Calculated properties

Formula & Symmetry & Method & Result \\
\hline
tetragonal Al5Fe2Ta & I4/mmm & r2SCAN + SOC & Ta orbital moment for magnetization along [1 −1 0] -0.014 μB \\
tetragonal ZnRhNiV & P4mm & r2SCAN + SOC & m_orb(V) for M ∥ c 0.003 μB; m_orb(Rh) for M ∥ c -0.010 μB; local orbital moment on Ni for spin quantisation along the a axis 0.031 μB \\
ScTiAl4 & F-43m & r2SCAN + SOC & local orbital moment on Ti for spin quantisation along the a axis -0.011 μB \\
cubic CoMoHf2 & Fm-3m & r2SCAN + SOC & Co orbital moment for magnetization along [1 1 −1] 0.049 μB; Co orbital moment for magnetization along [1 −1 0] 0.053 μB \\
hexagonal RhCr2N & P-6m2 & r2SCAN + SOC & local orbital moment on Cr for spin quantisation along the a axis -0.011 μB \\
cubic Co6Zr2C & Fm-3m & r2SCAN + SOC & local orbital moment on Zr for spin quantisation along the a axis -0.003 μB; local orbital moment on Co for spin quantisation along the a axis 0.012 μB \\
tetragonal GaCoFe2N & P4/mmm & r2SCAN + SOC & local orbital moment on N for spin quantisation along the a axis 0.003 μB \\
orthorhombic Cu5Pd2Mn & Pbam & r2SCAN + SOC & m_orb(Pd) for M ∥ c 0.007 μB; local orbital moment on Pd for spin quantisation along the a axis 0.005 μB \\
tetragonal Pt2RhFe & P4/mmm & r2SCAN + SOC & m_orb(Fe) for M ∥ c 0.060 μB \\
MgVNi2 & P4/mmm & r2SCAN + SOC & local orbital moment on V for spin quantisation along the a axis -0.004 μB \\
tetragonal Pt9Pd2Mn & P4/mmm & r2SCAN + SOC & m_orb(Pd) for M ∥ c -0.007 μB; local orbital moment on Pd for spin quantisation along the a axis -0.001 μB \\
tetragonal Co2Zr2Hf & P4/mbm & r2SCAN + SOC & m_orb(Co) for M ∥ c 0.060 μB; local orbital moment on Co for spin quantisation along the a axis 0.065 μB \\
elpasolite FeKRb2F6 & - & r2SCAN + SOC & local orbital moment on Fe for spin quantisation along the a axis 0.008 μB \\
tetragonal ZnNi4Co & P4/mmm & r2SCAN + SOC & m_orb(Co) for M ∥ c 0.084 μB; local orbital moment on Co for spin quantisation along the a axis 0.073 μB \\
tetragonal Ni2MnTa & P4/mmm & r2SCAN + SOC & m_orb(Ta) for M ∥ c -0.045 μB; m_orb(Ni) for M ∥ c 0.013 μB; local orbital moment on Ta for spin quantisation along the a axis -0.035 μB; local orbital moment on Ni for spin quantisation along the a axis 0.008 μB \\
tetragonal AuAg2Mn & I4/mmm & r2SCAN + SOC & local orbital moment on Ag for spin quantisation along the a axis 0.004 μB; local orbital moment on Au for spin quantisation along the a axis 0.023 μB \\